MoAuAl2 [P4/mmm, No. 123] | r2SCAN | maximum ρλ over the transport axes: 19.2 ×10⁻¹⁶ Ω m²
LaZn10Al2 [Fmmm, No. 69] | r2SCAN | real part of the dielectric function at 633 nm: -19 | dielectric loss factor ε″ at 633 nm wavelength: 47
RbAc2CoO5 [P4/mbm, No. 127] | r2SCAN+U | average Bader charge of Rb: 0.82 e | average Bader charge of Co: 1.37 e | average Bader charge of Ac: 2.23 e | average Bader charge of O: -1.33 e
C18H14N4O2 [P-1, No. 2] | HSE06 | calculated direct band gap: 3.51 eV | calculated band gap with SOC: 3.35 eV